First-principles data

Compound & Space group & Method & Result \\
\hline
monoclinic ZrNbMo$_{2}$ & P2/m & PET-MAD-S 1.6 (machine-learned potential) & unit cell volume 70.83 Å³; number of formula units Z 1 \\
tetragonal TiV$_{3}$ & P4/nmm & r2SCAN+D3(BJ) & unit cell volume (Z = 2) 111.5 Å³ \\
Mg2AuIn2 & I4/mmm & PBE & unit cell volume 223.9 Å³; number of atoms in the cell 10 \\
monoclinic CaFeO(BO$_{3}$) & Pm & r²SCAN & unit cell volume (7 atoms) 78.33 Å³ \\
tetragonal GaAlSb$_{2}$ & P$\bar{4}$m2 & PBEsol & unit cell volume 115.2 Å³; number of formula units Z 1 \\
monoclinic Ba$_{2}$Sc$_{2}$CuAgSe$_{6}$ & Pm & PET-OMat-S+D3(BJ) (machine-learned potential) & unit cell volume (12 atoms) 297.1 Å³ \\
trigonal InSiO$_{3}$ & P$\bar{3}$1m & SevenNet-l3i5 (machine-learned potential) & unit cell volume 137.1 Å³; number of formula units Z 2 \\
orthorhombic FeTeSe & Pmn2$_{1}$ & WC & unit cell volume 109.5 Å³; number of formula units Z 2 \\
Bh CoPt & P-6m2 & EAM (force field) & unit cell volume (Z = 1) 25.38 Å³; volume per atom 12.69 Å³ \\
cubic Hf$_{3}$ZrCN$_{3}$ & Pm$\bar{3}$m & LDA & unit cell volume 91.51 Å³; number of formula units Z 1; volume per atom 11.44 Å³ \\
rhombohedral Ta$_{2}$WCo$_{9}$ & R3m & PBEsol & unit cell volume (hexagonal axes) 409.9 Å³; number of atoms in the cell 36 \\
orthorhombic manganese monoantimonide & Cmcm & SevenNet-l3i5 (machine-learned potential) & unit cell volume 163.0 Å³; number of formula units Z 4 \\